Simulation summary

According to RPBE, the (001) face of monoclinic Mg6Pt5Cu in P2/m (slab: large) has a H adsorption energy (RPBE) of -0.31 eV, a *OH adsorption energy ΔE from RPBE of -0.70 eV and a RPBE adsorption energy difference ΔE_H − ΔE_OH of 0.39 eV.